r²SCAN+rVV10 gives amorphous Zr63Si29Y8 oxide (remark: a learned potential made the glass) an electronic dielectric constant of 3.87 and a static dielectric constant of 15.6.